Computed values

Task: estimate the HSE06+SOC result for valence-band holes in Al$_3$BN$_4$ in No. 8.
Answer: peak τ-scaled power factor σS²/τ at 300 K under the constraint abs(S) ≥ 100 μV K⁻¹ 11 ×10¹⁰ W/(m K² s)

Task: estimate the HSE06+SOC result for valence-band holes in PZT 50/50 (Pb$_2$ZrTiO$_6$) in No. 160.
Answer: largest ratio of power factor to scattering time at 300 K 13 ×10¹⁰ W/(m K² s), largest ratio of power factor to scattering time at 600 K 33 ×10¹⁰ W/(m K² s) and largest ratio of power factor to scattering time at 900 K 52 ×10¹⁰ W/(m K² s)

Task: estimate the HSE06+SOC result for holes in AgInGeS4 in I-4.
Answer: largest ratio of power factor to scattering time at 300 K 33 ×10¹⁰ W/(m K² s), largest ratio of power factor to scattering time at 600 K 43 ×10¹⁰ W/(m K² s) and largest ratio of power factor to scattering time at 900 K 44 ×10¹⁰ W/(m K² s)

Q: What does HSE06+SOC give for mobile electrons in barium zirconium oxide (Ba$_2$Zr$_3$O$_8$) in No. 12?
A: The largest ratio of power factor to scattering time at 300 K is 7.5 ×10¹⁰ W/(m K² s), the largest ratio of power factor to scattering time at 600 K is 24 ×10¹⁰ W/(m K² s) and the largest ratio of power factor to scattering time at 900 K is 39 ×10¹⁰ W/(m K² s).

Q: What does HSE06+SOC give for electrons in Y3IrO6 in R-3 (remark: The electrons are so heavy that they may hop rather than move in bands, which the calculation assumes)?
A: The largest ratio of power factor to scattering time at 300 K is 13 ×10¹⁰ W/(m K² s), the largest ratio of power factor to scattering time at 600 K is 13 ×10¹⁰ W/(m K² s) and the largest ratio of power factor to scattering time at 900 K is 12 ×10¹⁰ W/(m K² s).

Task: estimate the r2SCAN+SOC result for holes in Ca3Ge2As4 in P21/c (remark: The undoped crystal's own electrons and holes change the coefficient by 10 μV/K or more up to 10¹⁸ per cm³ at 900 K, and the second set's often at heavier doping and lower temperature too. Those values hang on the gap, and on giving electrons and holes the same relaxation time. r2SCAN usually makes a gap too narrow. In the DFT code and without spin-orbit coupling, HSE06 gives these bands a gap of 1.22 eV).
Answer: peak τ-scaled power factor σS²/τ at 600 K under the constraint abs(S) ≥ 100 μV K⁻¹ 7.0 ×10¹⁰ W/(m K² s)

Task: estimate the HSE06+SOC result for electrons in RbNaTiO3 in C2/c.
Answer: largest ratio of power factor to scattering time at 300 K 7.1 ×10¹⁰ W/(m K² s), largest ratio of power factor to scattering time at 600 K 16 ×10¹⁰ W/(m K² s) and largest ratio of power factor to scattering time at 900 K 21 ×10¹⁰ W/(m K² s)

Task: estimate the HSE06+SOC result for valence-band holes in BaLaCuTeSe$_2$ in No. 63.
Answer: peak τ-scaled power factor σS²/τ at 300 K under the constraint abs(S) ≥ 100 μV K⁻¹ 4.2 ×10¹⁰ W/(m K² s)

Task: estimate the HSE06+SOC result for holes in rock-salt SnS in Fm-3m.
Answer: largest ratio of power factor to scattering time at 300 K 14 ×10¹⁰ W/(m K² s), largest ratio of power factor to scattering time at 600 K 39 ×10¹⁰ W/(m K² s) and largest ratio of power factor to scattering time at 900 K 80 ×10¹⁰ W/(m K² s)

Task: estimate the HSE06+SOC result for electrons in K3(CO3)F in R-3c.
Answer: largest ratio of power factor to scattering time at 300 K 3.2 ×10¹⁰ W/(m K² s), largest ratio of power factor to scattering time at 600 K 8.9 ×10¹⁰ W/(m K² s) and largest ratio of power factor to scattering time at 900 K 16 ×10¹⁰ W/(m K² s)

Task: estimate the r2SCAN+SOC result for holes in HP2-SiS2 in P21/c.
Answer: largest ratio of power factor to scattering time at 600 K 9.1 ×10¹⁰ W/(m K² s) and largest ratio of power factor to scattering time at 900 K 11 ×10¹⁰ W/(m K² s)

Q: What does r2SCAN+SOC give for holes in BaCuScTe3 in Cmcm (remark: The undoped crystal's own electrons and holes change the coefficient by 10 μV/K or more up to 10¹⁹ per cm³ at 600 K and up to 10¹⁹ at 900 K, and the second set's often at heavier doping and lower temperature too. Those values hang on the gap, and on giving electrons and holes the same relaxation time. r2SCAN usually makes a gap too narrow. HSE06 gives these bands a gap of 0.60 eV)?
A: The largest ratio of power factor to scattering time at 300 K is 3.3 ×10¹⁰ W/(m K² s), the largest ratio of power factor to scattering time at 600 K is 11 ×10¹⁰ W/(m K² s) and the largest ratio of power factor to scattering time at 900 K is 19 ×10¹⁰ W/(m K² s).

Q: What does HSE06+SOC give for mobile electrons in Sr$_3$SiO in No. 62?
A: The largest ratio of power factor to scattering time at 300 K is 4.3 ×10¹⁰ W/(m K² s), the largest ratio of power factor to scattering time at 600 K is 13 ×10¹⁰ W/(m K² s) and the largest ratio of power factor to scattering time at 900 K is 22 ×10¹⁰ W/(m K² s).

Task: estimate the HSE06+SOC result for valence-band holes in 2H-silicon carbide.
Answer: peak τ-scaled power factor σS²/τ at 300 K under the constraint abs(S) ≥ 100 μV K⁻¹ 10 ×10¹⁰ W/(m K² s)

Task: estimate the r2SCAN+SOC result for mobile electrons in CuIn$_2$PSe$_2$ in No. 119 (remark: The undoped crystal's own electrons and holes change the coefficient by 10 μV/K or more up to 10¹⁸ per cm³ at 600 K and up to 10¹⁹ at 900 K, and the second set's often at heavier doping and lower temperature too. Those values hang on the gap, and on giving electrons and holes the same relaxation time. r2SCAN usually makes a gap too narrow).
Answer: peak τ-scaled power factor σS²/τ at 600 K under the constraint abs(S) ≥ 100 μV K⁻¹ 2.1 ×10¹⁰ W/(m K² s) and peak τ-scaled power factor σS²/τ at 900 K under the constraint abs(S) ≥ 100 μV K⁻¹ 4.2 ×10¹⁰ W/(m K² s)

Q: What does r2SCAN+SOC give for mobile electrons in barium strontium bismuth oxide (BaSr$_3$Bi$_2$O) in No. 107 (remark: The undoped crystal's own electrons and holes change the coefficient by 10 μV/K or more up to 10¹⁸ per cm³ at 900 K, and the second set's often at heavier doping and lower temperature too. Those values hang on the gap, and on giving electrons and holes the same relaxation time. r2SCAN usually makes a gap too narrow. HSE06 gives these bands a gap of 0.68 eV)?
A: The largest ratio of power factor to scattering time at 300 K is 2.5 ×10¹⁰ W/(m K² s), the largest ratio of power factor to scattering time at 600 K is 6.6 ×10¹⁰ W/(m K² s) and the largest ratio of power factor to scattering time at 900 K is 12 ×10¹⁰ W/(m K² s).

Q: What does r2SCAN+SOC give for electrons in Li2O in Pnma?
A: The largest ratio of power factor to scattering time at 300 K is 3.7 ×10¹⁰ W/(m K² s), the largest ratio of power factor to scattering time at 600 K is 10 ×10¹⁰ W/(m K² s) and the largest ratio of power factor to scattering time at 900 K is 18 ×10¹⁰ W/(m K² s).

Task: estimate the r2SCAN+SOC result for electrons in LiSr2NH2 in Pnma.
Answer: peak τ-scaled power factor σS²/τ at 300 K under the constraint abs(S) ≥ 100 μV K⁻¹ 10 ×10¹⁰ W/(m K² s)

Q: What does HSE06+SOC give for mobile electrons in chalcopyrite BeGeN$_2$?
A: The largest ratio of power factor to scattering time at 300 K is 7.6 ×10¹⁰ W/(m K² s), the largest ratio of power factor to scattering time at 600 K is 22 ×10¹⁰ W/(m K² s) and the largest ratio of power factor to scattering time at 900 K is 42 ×10¹⁰ W/(m K² s).

Q: What does HSE06+SOC give for hole carriers in SnHgTl₂Te₄ in I4̄2m?
A: The peak τ-scaled power factor σS²/τ at 600 K under the constraint abs(S) ≥ 100 μV K⁻¹ is 7.7 ×10¹⁰ W/(m K² s) and the peak τ-scaled power factor σS²/τ at 900 K under the constraint abs(S) ≥ 100 μV K⁻¹ is 14 ×10¹⁰ W/(m K² s).

Task: estimate the HSE06+SOC result for mobile electrons in silver bismuth zirconium sulfide (AgBiZrS$_4$) in No. 74.
Answer: peak τ-scaled power factor σS²/τ at 300 K under the constraint abs(S) ≥ 100 μV K⁻¹ 6.4 ×10¹⁰ W/(m K² s)

Q: What does r2SCAN+SOC give for holes in Zr2TiNi2Pd2As4 in Pm (remark: The undoped crystal's own electrons and holes change the coefficient by 10 μV/K or more up to 10²⁰ per cm³ at 300 K, up to 10²¹ at 600 K and up to 10²¹ at 900 K, and the second set's often at heavier doping and lower temperature too. Those values, of which some even have their sign reversed, hang on the overlap, and on giving electrons and holes the same relaxation time. r2SCAN can close a real gap. HSE06 gives these bands no gap)?
A: The largest ratio of power factor to scattering time at 300 K is 4.2 ×10¹⁰ W/(m K² s), the largest ratio of power factor to scattering time at 600 K is 3.8 ×10¹⁰ W/(m K² s) and the largest ratio of power factor to scattering time at 900 K is 1.6 ×10¹⁰ W/(m K² s).

Q: What does HSE06+SOC give for valence-band holes in ordered Mg$_{0.5}$Zn$_{0.5}$Se in No. 8?
A: The largest ratio of power factor to scattering time at 300 K is 8.2 ×10¹⁰ W/(m K² s), the largest ratio of power factor to scattering time at 600 K is 24 ×10¹⁰ W/(m K² s) and the largest ratio of power factor to scattering time at 900 K is 43 ×10¹⁰ W/(m K² s).

Q: What does HSE06+SOC give for holes in BaCeO3 in Imma?
A: The peak τ-scaled power factor σS²/τ at 300 K under the constraint abs(S) ≥ 100 μV K⁻¹ is 11 ×10¹⁰ W/(m K² s).

Q: What does r2SCAN+SOC give for valence-band holes in Si$_3$As$_4$ in No. 215 (remark: The undoped crystal's own electrons and holes change the coefficient by 10 μV/K or more up to 10¹⁸ per cm³ at 600 K and up to 10¹⁹ at 900 K, and the second set's often at heavier doping and lower temperature too. Those values hang on the gap, and on giving electrons and holes the same relaxation time. r2SCAN usually makes a gap too narrow. HSE06 gives these bands a gap of 0.92 eV)?
A: The largest ratio of power factor to scattering time at 300 K is 39 ×10¹⁰ W/(m K² s), the largest ratio of power factor to scattering time at 600 K is 92 ×10¹⁰ W/(m K² s) and the largest ratio of power factor to scattering time at 900 K is 160 ×10¹⁰ W/(m K² s).

Task: estimate the HSE06+SOC result for mobile electrons in lanthanum hafnium oxide (La$_2$HfO$_5$) in No. 15.
Answer: largest ratio of power factor to scattering time at 300 K 4.0 ×10¹⁰ W/(m K² s), largest ratio of power factor to scattering time at 600 K 10 ×10¹⁰ W/(m K² s) and largest ratio of power factor to scattering time at 900 K 17 ×10¹⁰ W/(m K² s)

Q: What does HSE06+SOC give for mobile electrons in Cu$_2$ZrSe$_2$S in No. 12?
A: The largest ratio of power factor to scattering time at 300 K is 6.5 ×10¹⁰ W/(m K² s), the largest ratio of power factor to scattering time at 600 K is 16 ×10¹⁰ W/(m K² s) and the largest ratio of power factor to scattering time at 900 K is 22 ×10¹⁰ W/(m K² s).

Q: What does r2SCAN+SOC give for valence-band holes in calcium zirconium oxide (Ca$_2$Zr$_3$O$_8$) in No. 12?
A: The largest ratio of power factor to scattering time at 300 K is 24 ×10¹⁰ W/(m K² s), the largest ratio of power factor to scattering time at 600 K is 32 ×10¹⁰ W/(m K² s) and the largest ratio of power factor to scattering time at 900 K is 33 ×10¹⁰ W/(m K² s).

Task: estimate the r2SCAN+SOC result for valence-band holes in ZnGa$_2$Se$_2$S$_2$ in No. 5.
Answer: largest ratio of power factor to scattering time at 300 K 16 ×10¹⁰ W/(m K² s), largest ratio of power factor to scattering time at 600 K 44 ×10¹⁰ W/(m K² s) and largest ratio of power factor to scattering time at 900 K 66 ×10¹⁰ W/(m K² s)

Task: estimate the r2SCAN+SOC result for valence-band holes in alpha-sodium trioxovanadate(V) (remark: The holes are so heavy that they may hop rather than move in bands, which the calculation assumes).
Answer: largest ratio of power factor to scattering time at 300 K 11 ×10¹⁰ W/(m K² s), largest ratio of power factor to scattering time at 600 K 14 ×10¹⁰ W/(m K² s) and largest ratio of power factor to scattering time at 900 K 14 ×10¹⁰ W/(m K² s)

Task: estimate the r2SCAN+SOC result for mobile electrons in zinc cobalt selenide (ZnCo$_2$Se$_4$) in No. 227 (remark: The undoped crystal's own electrons and holes change the coefficient by 10 μV/K or more up to 10¹⁸ per cm³ at 300 K, up to 10¹⁹ at 600 K and up to 10²⁰ at 900 K, and the second set's often at heavier doping and lower temperature too. Those values hang on the gap, and on giving electrons and holes the same relaxation time. r2SCAN usually makes a gap too narrow. HSE06 gives these bands a gap of 0.91 eV).
Answer: largest ratio of power factor to scattering time at 300 K 25 ×10¹⁰ W/(m K² s), largest ratio of power factor to scattering time at 600 K 67 ×10¹⁰ W/(m K² s) and largest ratio of power factor to scattering time at 900 K 96 ×10¹⁰ W/(m K² s)

Task: estimate the r2SCAN+SOC result for mobile electrons in aluminium phosphate (AlPO$_4$) in No. 4.
Answer: largest ratio of power factor to scattering time at 600 K 8.7 ×10¹⁰ W/(m K² s) and largest ratio of power factor to scattering time at 900 K 16 ×10¹⁰ W/(m K² s)